Calculated properties

DFT-PBEsol run on EuLiSF (P4/nmm) finished: unit-cell volume = 131.1 Å³, number of formula units Z = 2
r2SCAN+U+rVV10 run on murdochite-type MnMg₆O₈ finished: unit-cell volume = 581.4 Å³, number of formula units Z = 4
DFT-PBEsol run on MoMnP₂ (P3̄m1) finished: unit-cell volume (Z = 1) = 52.32 Å³
DFT-r2SCAN run on TiPbRa₂O₆ (P4mm) finished: unit-cell volume (10 atoms) = 150.1 Å³
DFT-HSE06 run on boron orthophosphate (BPO₄) (Cm) finished: unit-cell volume (Z = 2) = 136.4 Å³
DFT-r2SCAN run on Al₄Be₁₆Rh₃Fe (P4̄3m) finished: unit-cell volume = 222.7 Å³, number of atoms in the cell = 24, volume per atom = 9.280 Å³
MACE-MPA-0 (machine-learned potential) run on normal spinel dizinc stannate (Fd3̄m) finished: unit-cell volume = 670.1 Å³, number of formula units Z = 8, volume per atom = 11.97 Å³
DFT-HSE06 run on lead bismuth oxybromide (PbBiO₂Br) (Cmcm) finished: unit-cell volume = 420.0 Å³, number of formula units Z = 4
PET-OMat-S (machine-learned potential) run on cobalt monosilicide (CoSi) (C2/m) finished: unit-cell volume = 189.8 Å³, number of formula units Z = 8
DFT-PBEsol run on Li₃AgH₈N₄ (I4̄) finished: unit-cell volume = 263.8 Å³, number of atoms in the cell = 32
SevenNet-0 (machine-learned potential) run on NaYSeTe (I212121) finished: unit-cell volume = 547.1 Å³, number of formula units Z = 4, volume per atom = 34.19 Å³
DFT-r2SCAN run on AlGdCsCl₇ (R3̄) finished: unit-cell volume (hexagonal axes) = 2170 Å³, number of atoms in the cell = 60
DFT-PBEsol run on Al₃InP₂Sb₂ (Cmm2) finished: unit-cell volume = 411.6 Å³, number of formula units Z = 2, volume per atom = 25.72 Å³
MACE-MPA-0 (machine-learned potential) run on In₃Ag (P4/mmm) finished: unit-cell volume = 97.34 Å³, number of atoms in the cell = 4
DFT-PBEsol run on Ga₃In₂As₄P (I4̄m2) finished: unit-cell volume = 485.2 Å³, number of formula units Z = 2
DFT-r2SCAN run on TlLi₃Cl₆ (R3) finished: unit-cell volume (hexagonal axes, 30 atoms) = 637.5 Å³, volume per atom = 21.25 Å³
DFT-r2SCAN run on Ga₂Sc₄O (I4/mmm) finished: unit-cell volume (14 atoms) = 260.1 Å³
MACE-MPA-0 (machine-learned potential) run on Sn₂SrTe₃ (Immm) finished: unit-cell volume (12 atoms) = 419.1 Å³, volume per atom = 34.92 Å³
r2SCAN+U run on VMgO₃ (P1̄) finished: unit-cell volume (10 atoms) = 100.0 Å³
PET-OMat-S (machine-learned potential) run on NaH (Fm-3m) finished: unit-cell volume = 112.8 Å³, number of atoms in the cell = 8
r2SCAN+rVV10 run on HgCs₂S₂ (Ibam) finished: unit-cell volume (20 atoms) = 696.4 Å³
SevenNet-0 (machine-learned potential) run on Ca₃PF₃ (Pm3̄m) finished: unit-cell volume = 151.7 Å³, number of atoms in the cell = 7
DFT-PBEsol run on In₃AlGa₄Mn₄ (Imm2) (remark: not the ground state) finished: unit-cell volume = 412.3 Å³, number of formula units Z = 2
PET-OMAD-S+D3(BJ) (machine-learned potential) run on indium orthotantalate (InTaO₄) (Cmmm) finished: unit-cell volume (12 atoms) = 146.2 Å³